Computed values

1. KNa2CuF6 (space group #14): r²SCAN energy above hull 46 meV/atom, cohesive energy 3.74 eV/atom, density 3.18 g/cm³
2. CuRe2(NH3)4O8 (space group #2): r²SCAN+U+rVV10 sizes of spin moments (with spin-orbit coupling, Cu) 0.67 μB, net spin moment (with spin-orbit coupling) 1.00 μB per formula unit
3. HfNi4P2 (space group #136), isolated Te solute atom: r²SCAN (remark: it replaces P; with a chemical potential of -1.81 eV for the replaced atom) heat of solution from its element 1.12 eV
4. orthorhombic perovskite CuSeO3, 600 K: r²SCAN cubic forces at classical thermal displacements percent of harmonic 23, four phonon percent of heat carrying phonons scattering 11, tunnelling percent of conductivity 16
5. Er6CoBr10(001) surface (space group #2), Br-terminated, with Br and Br beneath: r²SCAN+rVV10 (remark: 4f levels left out) tensile surface stress averaged over directions 0.0 N/m
6. ZrTi2Fe9 (space group #166): r²SCAN volume 13.5 Å³ per atom
7. Ba2MnI6 (space group #14): r²SCAN+U+rVV10 quadrupole coupling size (Mn) 16.9 MHz, highest NQR line (Mn) 4.52 MHz
8. C13H10IN3O7 (space group #2): r²SCAN+rVV10 volume 10.8 Å³ per atom
9. interface of MgSeTe (12.5% Te) with InAs, pseudomorphic on InAs(110): HSE06 + spin-orbit coupling hole barrier from the first layer into the second -1.392 eV, theoretical first layer's gap 2.948 eV, theoretical second layer's gap 0.300 eV
10. ordered CdTe0.5Se0.5 (space group #115), Eu substituting for Cd (Eu_Cd): r²SCAN+rVV10 with HSE06 band edges transition level above valence band (+1/0) 0.21 eV, transition level below conduction band (+1/0) 1.15 eV
11. wurtzite-derived Mg2PN3, Li substituting for Mg (Li_Mg), in the growth regime where the defect forms most readily: r²SCAN with HSE06 band edges (remark: further charges may be stable) formation energy with Fermi level in mid gap -0.09 eV
12. YSc2InO (space group #123): r²SCAN plasma frequency 3.61 eV, rms Fermi velocity 3.65 ×10⁵ m/s, resistivity times mean free path 13.9 ×10⁻¹⁶ Ω m², lowest plasma frequency 3.57 eV, highest plasma frequency 3.70 eV, resistivity times mean free path along best axis 13.9 ×10⁻¹⁶ Ω m²
13. ZrAg2Zn9 (space group R-3m): r²SCAN plasma frequency 2.95 eV, rms Fermi velocity 3.89 ×10⁵ m/s, resistivity times mean free path 25.9 ×10⁻¹⁶ Ω m², lowest plasma frequency 2.79 eV, highest plasma frequency 3.03 eV, resistivity times mean free path along best axis 23.7 ×10⁻¹⁶ Ω m²
14. interface of MgZnO (37.5% Mg) with ZnO, pseudomorphic on Cd0.125Zn0.875O(10−10): HSE06 + spin-orbit coupling electron barrier from the first layer into the second -0.488 eV, theoretical first layer's gap 3.21 eV, theoretical second layer's gap 2.40 eV
15. Sn3STe2Se3 (space group #1): r²SCAN+D3(BJ) (remark: doubtful: it relaxed to a cell whose proportions differ from the given one's by over 8%) bulk modulus 30 GPa
16. ZnGa2Se3S (space group P1): r²SCAN mean phonon frequency (Zn) 144 cm-1, mean phonon frequency (Ga) 179 cm-1, mean phonon frequency (Se) 156 cm-1, mean phonon frequency (S) 259 cm-1